Simulation summary

## tetragonal CuMnAs
r2SCAN results
cell volume (6 atoms): 90.60 Å³